Computed values

At the VASP (r2SCAN) level, Cd-doped InP (1.2×10¹⁵ cm⁻³) under +0.56% strain (remark: the next with an even envelope) shows a splitting to the next level of 26.4 meV.